- orthorhombic HfZn5 in Cmmm, orthorhombic: DFT-r2SCAN ΔHf -0.1 eV atom⁻¹
- magnesium monoxide: DFT-PBE ΔHf -2.7 eV atom⁻¹ [experimental value: formation enthalpy -601.49 kJ/mol (periclase, 298 K, calorimetry)]
- Ti3SBr4Cl3 in P3: r2SCAN+U+rVV10 ΔHf -1.6 eV atom⁻¹
- monoclinic Ag5BiSe4 in C2/m, monoclinic: DFT-r2SCAN ΔHf -0.1 eV atom⁻¹